First-principles data

[SevenNet-0 (machine-learned potential)] rhombohedral GaAlIn2O6 (No. 146): unit cell volume (hexagonal axes, 30 atoms) = 337.9 Å³
[MACE-MPA-0 (machine-learned potential)] tetragonal In5FeYb (No. 123) (remark: not the ground state): unit-cell volume (7 atoms) = 162.9 Å³
[GGA-PBEsol] NdNi2Al5 (Immm): unit cell volume (16 atoms) = 263.3 Å³
[r2SCAN+rVV10] monoclinic C9H6BrNO (No. 15): cell volume (Z = 8) = 1513 Å³
[optB88-vdW] BaCaSbH (P63mc): conventional cell volume (8 atoms) = 259.5 Å³
[r²SCAN] trigonal B3NPAs (No. 156): unit-cell volume = 125.1 Å³, number of formula units Z = 2
[r²SCAN] Ge2Sb2SeSTe3 (Cm): conventional cell volume (18 atoms) = 542.8 Å³
[rev-vdW-DF2] Cd2SSe (Cm): unit cell volume (16 atoms) = 446.9 Å³, volume per atom = 27.93 Å³
[HSE06] Cd2AlBiO6 (R3): unit cell volume (hexagonal axes, Z = 3) = 348.8 Å³, volume per atom = 11.63 Å³
[GGA-PBE] Sc3InGaN5 (R3m): unit cell volume (hexagonal axes) = 344.5 Å³, number of formula units Z = 3
[GGA-PBEsol] tetragonal Au5Ru4 (No. 139): volume of the unit cell = 277.6 Å³, number of atoms in the cell = 18
[PET-OMat-S (machine-learned potential)] trigonal Ni2Co (No. 164): conventional cell volume = 32.33 Å³, number of atoms in the cell = 3